Calculated properties

crystal & space group & case & functional & remark & result \\
\hline
BaIn2Se4 & Fddd & (010) surface, ending in Se over In, from the bulk band edges & HSE06 hybrid DFT & - & surface ionization energy 6.8 eV \\
orthorhombic Mg3HfTi2Pd6 & Cmmm & - & MACE-MPA-0 (machine-learned potential) & - & volume 17 Å³ per atom \\
rhombohedral IGZO (ZnInGaO4) & R3m & - & r2SCAN, harmonic & - & top of the phonon spectrum by r2SCAN 672 cm⁻¹; lowest phonon among the waves that double the cell (negative if imaginary) by r2SCAN 48 cm⁻¹; ratio of the lowest phonon gap's upper edge to its lower (1 if there is no gap) by r2SCAN 1; root-mean-square displacement of In along one axis at 0 K by r2SCAN 0.033 Å; mean frequency of In's vibrations by r2SCAN 173 cm⁻¹; mean force constant of In by r2SCAN 262 N/m \\
cubic BaSnO3 & Pm-3m & interstitial Sn & r2SCAN with HSE06 band edges & further charges may be stable & transition level below conduction band (+1/0) 0.01 eV \\
tetragonal MoRu2Ni & P4/mmm & +0.8% uniaxial strain along [100] & SevenNet-l3i5 (machine-learned potential) & - & volume 14 Å³ per atom \\
tetragonal Y2Cu2In & P4/mbm & - & r2SCAN meta-GGA & without LO-TO splitting & highest zone-center phonon frequency 196 cm⁻¹ \\
CdSb2 & I4122 & - & r2SCAN+rVV10 & - & mean Bader charge (Cd) 0.40 e; mean Bader charge (Sb) -0.20 e \\
film of NbB2(10-11) on Y2O3(110) & - & - & r2SCAN+rVV10 & - & shortest distance across 1.46 Å; interface dipole 2.06 eV \\
K3LiU2Se6 & C2/m & - & r2SCAN+rVV10 & - & band centre from the Fermi level (filled shells, Se 4p) -2.68 eV \\
rhombohedral Y2InN & R-3m & - & SevenNet-l3i5 (machine-learned potential) & - & bulk modulus 90 GPa \\
C8H2I3NO4Pb & P31 & - & r2SCAN+rVV10 shifted to the HSE06 gap & - & refractive index at 589 nm (across c) 2.25; refractive index at 589 nm (along c) 1.88 \\
orthorhombic Au8Zn & Immm & - & r2SCAN meta-GGA & - & absorption of a small sphere in water (400 to 700 nm) 31 μm²/μm³; absorption of a small sphere in water (700 to 1350 nm) 1.1 μm²/μm³ \\
Ti2TaGe6 & C222 & - & r2SCAN meta-GGA & - & quadrupole coupling size (Ta) 269 MHz; highest NQR line (Ta) 57.1 MHz \\
monoclinic Sr3W2O9 & C2/c & F(O) defect, site 8f at 0.12 0.48 0.91 & HSE06 hybrid DFT & further charges may be stable & transition level above valence band (+1/0) 3.84 eV; transition level below conduction band (+1/0) 0.46 eV \\
zinc-blende GeSi & F-43m & interstitial As, in the growth that favours it most & r2SCAN with HSE06 band edges & - & formation energy with Fermi level in mid gap 4.14 eV \\
LaMnSbO6 & P312 & (11-20) surface, ending in O over O and O & r2SCAN+U & - & moment within spheres of topmost atoms (Mn) 2.43 μB \\